Computed values

rhombohedral Ti4Rh [R-3m, #166] / r²SCAN+SOC / unit cell volume (hexagonal axes): 238.5 Å³ / number of atoms in the cell: 15
monoclinic Co2NiPtB4 [Cm, #8] / r2SCAN / unit cell volume (16 atoms): 136.3 Å³
rhombohedral CoGe(BO3)2 [R-3, #148] / r²SCAN+U / unit cell volume (hexagonal axes, Z = 3): 262.5 Å³
orthorhombic Sc4CoGa3 [Pmm2, #25] / r2SCAN / unit cell volume: 148.8 Å³ / number of atoms in the cell: 8
monoclinic Ga3RhO6 [C2/m, #12] / r2SCAN / unit cell volume (Z = 4): 430.8 Å³
Si2GeN4 [P21/m] / PET-OMat-S (machine-learned potential) / unit cell volume: 158.0 Å³ / number of formula units Z: 2 / volume per atom: 11.28 Å³
Mg2Cd3Se4Te [Imm2] / r2SCAN / unit cell volume: 581.8 Å³ / number of atoms in the cell: 20
monoclinic HgCN2 [P2_1/c, #14] / rVV10 / unit cell volume: 251.9 Å³ / number of atoms in the cell: 16
hexagonal Ti4AlC3 [P6_3/mmc, #194] / PBE / unit cell volume: 194.1 Å³ / number of atoms in the cell: 16
trigonal Rb2PtSi2 [P-3m1, #164] / PBEsol / unit cell volume (Z = 1): 198.6 Å³
monoclinic Cu2HgGeTeS3 [Cm, #8] / r2SCAN / unit cell volume (16 atoms): 350.7 Å³
tetragonal AuO [P4_2/mmc, #131] / MS-B86bl / unit cell volume: 61.20 Å³ / number of formula units Z: 2 / volume per atom: 15.30 Å³
monoclinic Yb2Zr4O11 [Cm, #8] / r2SCAN / unit cell volume (34 atoms): 409.4 Å³
orthorhombic V5FeRu6 [Cmmm, #65] / r2SCAN / unit cell volume: 320.6 Å³ / number of formula units Z: 2
Ni2Ge [P63/mmc] / PBE / unit cell volume: 71.53 Å³ / number of formula units Z: 2
monoclinic GeSi2O2 [C2, #5] / r2SCAN / unit cell volume: 2576 Å³ / number of formula units Z: 30
Ni8AgAl3 [P-6m2] / PBEsol / unit cell volume: 139.8 Å³ / number of formula units Z: 1
orthorhombic NbSi [Pnma, #62] / TPSS / unit cell volume: 122.3 Å³ / number of formula units Z: 4
monoclinic Ta3NbAs4Se4 [Pm, #6] / r²SCAN+rVV10 / unit cell volume: 229.7 Å³ / number of formula units Z: 1
rhombohedral MgSiN2 [R3m, #160] / r2SCAN / unit cell volume (hexagonal axes): 129.7 Å³ / number of atoms in the cell: 12
tetragonal LaHf2Rh2 [I4/mmm, #139] / r2SCAN / unit cell volume: 222.9 Å³ / number of formula units Z: 2
triclinic Cu2TlAlSe3S [P1, #1] / HSE06 / unit cell volume (Z = 1): 183.4 Å³
CoMnCr4Se8 [F-43m] / HSE06 (remark: not the ground state) / unit cell volume: 1196 Å³ / number of atoms in the cell: 56
orthorhombic CsCu2Br3 [Cmcm, #63] / PBE / unit cell volume: 751.2 Å³ / number of formula units Z: 4 / volume per atom: 31.30 Å³
rhombohedral Pb2ZrTiO6 [R3m, #160] / vdW-DF-cx / unit cell volume (hexagonal axes): 400.6 Å³ / number of atoms in the cell: 30
Cu2HgSiTe2S2 [C2] / HSE06 / unit cell volume (Z = 2): 377.3 Å³
rhombohedral BaSrAuGa [R3m, #160] / r2SCAN / unit cell volume (hexagonal axes): 460.6 Å³ / number of formula units Z: 3
monoclinic Ga2Al2P3Sb [C2, #5] / SG4 / unit cell volume: 351.8 Å³ / number of atoms in the cell: 16
cubic ZnHF [F-43m, #216] / PBEsol / unit cell volume: 116.1 Å³ / number of atoms in the cell: 12
orthorhombic LaCuAuGe2 [F222, #22] / PBEsol / unit cell volume: 380.2 Å³ / number of formula units Z: 4
monoclinic Rb13K4CuC18O18N18 [C2, #5] / r2SCAN / unit cell volume: 2277 Å³ / number of atoms in the cell: 144
cubic SrLu2O4 [Fd-3m, #227] / r²SCAN+U / unit cell volume: 887.0 Å³ / number of atoms in the cell: 56